Calculated properties

Within r2SCAN shifted to the HSE06 gap, TlNpTiO<sub>6</sub> in P312, trigonal is found to have a refractive index n (λ → ∞) of 2.24, a clamped-ion dielectric permittivity ε(∞) of 5.01, a RI at 589 nm of 2.42, a long-wavelength birefringence of 0.190, an optical anisotropy Δn (589 nm) of 0.222 and a direct absorption onset at α = 1 μm⁻¹ of 2.35 eV.